Simulation summary

Within r2SCAN+U and HSE06, Li₂VO(SO₄)₂ (I4cm, no. 108) is found to have a maximum thickness-shear electromechanical coupling coefficient k² of 7.3 %, a maximum e31,f of 0.23 C m⁻² and an energy harvesting figure of merit in the optimum orientation of 1.2 GPa.
AgZn₂GaO₄ (I4̄2m, no. 121) was studied in r2SCAN, where its maximum thickness-shear electromechanical coupling coefficient k² equals 11.5 %, its maximum e31,f equals 0.85 C m⁻² and its energy harvesting figure of merit in the optimum orientation equals 8.1 GPa.
Within r2SCAN, ordered Mg₀.₅Hg₀.₅S (Cm, no. 8) is found to have a maximum thickness-shear electromechanical coupling coefficient k² of 6.5 %, a maximum e31,f of 0.54 C m⁻² and an energy harvesting figure of merit in the optimum orientation of 2.6 GPa.
ordered Ba₀.₅Sr₀.₅Al₂O₄ (Imm2, no. 44) was studied in r2SCAN, where its maximum thickness-shear electromechanical coupling coefficient k² equals 7.1 %, its maximum e31,f equals 0.75 C m⁻² and its energy harvesting figure of merit in the optimum orientation equals 6.0 GPa.
Within r2SCAN+rVV10 and r2SCAN, CdZn2Te3 (Cc) is found to have a maximum thickness-shear electromechanical coupling coefficient k² of 0.0 %, a maximum e31,f of 0.02 C m⁻² and an energy harvesting figure of merit in the optimum orientation of 0 GPa.
Within r2SCAN and HSE06, BaLaCuO₄ (I4mm, no. 107) is found to have a maximum thickness-shear electromechanical coupling coefficient k² of 5.3 %, a maximum e31,f of 1.04 C m⁻² and an energy harvesting figure of merit in the optimum orientation of 4.2 GPa.
Within r2SCAN+U and HSE06, Ba₃FeSbO₇ (I4mm, no. 107) is found to have a maximum thickness-shear electromechanical coupling coefficient k² of 2.9 %, a maximum e31,f of 0.40 C m⁻² and an energy harvesting figure of merit in the optimum orientation of 1.2 GPa.
Within r2SCAN+rVV10 and r2SCAN, ordered Mg₀.₂Cd₀.₈Te (R3m, no. 160) is found to have a maximum thickness-shear electromechanical coupling coefficient k² of 0.7 %, a maximum e31,f of 0.12 C m⁻² and an energy harvesting figure of merit in the optimum orientation of 0.2 GPa.